Calculated properties

At the r²SCAN level, a Mn5Si3-type Zr$_{5}$Si$_{3}$(0001) slab in P6$_{3}$/mcm, hexagonal shows a surface energy σ of 1.88 J/m2.

At the HSE level, PbKCsCl$_{6}$ in P312, trigonal shows a calculated band gap of 3.04 eV.

At the PET-MAD-S 1.6 (machine-learned potential) level, ordered Mg$_{0.5}$Hg$_{0.5}$Se in C2/m, monoclinic shows a ΔH$_{f}$ of -0.80 eV atom⁻¹.

According to r²SCAN, LaNiSiH in P4/nmm has an absorption cross section per unit volume of a small sphere in water from 400 to 700 nm of 20 μm²/μm³ and an absorption cross section per unit volume of a small sphere in water from 700 to 1350 nm of 11 μm²/μm³.

At the LDA level, a Zn$_{5}$SSe$_{2}$Te$_{2}$(100) slab in I$\bar{4}$m2, tetragonal (4.1 Å slab) shows a calculated E$_{g}$ (direct) of 1.977 eV.

According to r²SCAN, Pd$_{2}$SrBa$_{4}$ in Ima2, orthorhombic has an average atomic basin volume of barium from Bader analysis of 42.9 Å³, an average atomic basin volume of strontium from Bader analysis of 53.2 Å³ and an average atomic basin volume of palladium from Bader analysis of 46.6 Å³.

At the r²SCAN+rVV10 level, C9H19AlN2 in Pmmn shows a mean net atomic charge of N from Bader analysis of -1.49 e, a mean net atomic charge of H from Bader analysis of 0.02 e, a mean net atomic charge of Al from Bader analysis of 2.43 e and a mean net atomic charge of C from Bader analysis of 0.02 e.

At the HSE level, Li on Mg's site in Mg3MoN4 in Pmn21 (site 2a at 0 0.16 0) (remark: further charges may be stable) shows a (−/0) CTL above the VBM of 0.69 eV and a (−/0) CTL below the CBM of 3.56 eV.

At the r²SCAN with HSE06 band edges level, the interface between PdIn and SiGe(001) (remark: this method failed its lab check) shows an electron Schottky barrier of 0.77 eV and a hole Schottky barrier of 0.26 eV.

According to r²SCAN, BaYCuSi3 in Fmmm has a principal EFG component V$_{zz}$ at the Cu site of 5.06 ×10²¹ V/m², an EFG asymmetry parameter η at the Cu site of 0.31, a Cu quadrupolar coupling constant C$_{Q}$ (absolute value) of 26.9 MHz and a Cu NQR frequency ν$_{NQR}$ (highest line) of 13.7 MHz.

At the WC level, SnNiCdSe$_{4}$ in I$\bar{4}$, tetragonal (remark: not the ground state) shows a total magnetic moment per atom of 0.26 Bohr magnetons per atom.

According to r²SCAN, NiY$_{3}$B$_{7}$ in Cmcm, orthorhombic has a reflectance at 450 nm of 39 %, a reflectance at 550 nm of 43 %, a reflectance at 633 nm of 41 % and a reflectance at 650 nm of 40 %.

At the r²SCANh level, Tl substituting for Ga (site 1 of 2) in InGa2Al3Sb6 in Pm (1 in 8) shows a calculated largest eigenvalue gap in the neighborhood of the Fermi level of 1.395 eV and a calculated energy gap between occupied and unoccupied states of 1.395 eV.

According to r²SCAN, SnTi$_{8}$GeN$_{4}$O$_{2}$ in Imm2, orthorhombic ((001) plane strained biaxially by -3.6%) has a longest O–neighbour distance in the first coordination sphere of 2.270 Å and an ε$_{⊥}$ (normal to the (001) plane) of 2.984 %.

According to r²SCAN+U, Tm2CuB4O10 in P21/c has a principal EFG component V$_{zz}$ at the Cu site of -17.6 ×10²¹ V/m², an EFG asymmetry parameter η at the Cu site of 0.48, a Cu quadrupolar coupling constant C$_{Q}$ (absolute value) of 93.4 MHz and a Cu NQR frequency ν$_{NQR}$ (highest line) of 48.5 MHz.

According to r²SCAN, barium orthostannate in Pbam, orthorhombic (lattice parameters set to Ba$_{2}$PtO$_{4}$ values) has a min. optical phonon freq. at Γ (imag. as negative) of 66.60 cm^-1.